DFT results

* SrZrIr₂Al (I-4m2): DFT (r2SCAN) electric field gradient (EFG) Vzz at strontium nuclei 6.02 ×10²¹ V/m², asymmetry parameter η of the Sr EFG tensor 0.00, magnitude of the Sr quadrupole coupling constant 44.4 MHz, highest Sr NQR frequency 7.39 MHz, electric field gradient (EFG) Vzz at zirconium nuclei 6.89 ×10²¹ V/m², asymmetry parameter η of the Zr EFG tensor 0.00
* CsPb(BF₄)₃ (Cm): DFT (r2SCAN) electric field gradient (EFG) Vzz at cesium nuclei -5.99 ×10²¹ V/m², asymmetry parameter η of the Cs EFG tensor 0.32, magnitude of the Cs quadrupole coupling constant 0.497 MHz, highest Cs NQR frequency 0.105 MHz, electric field gradient (EFG) Vzz at lead nuclei 4.64 ×10²¹ V/m², asymmetry parameter η of the Pb EFG tensor 0.38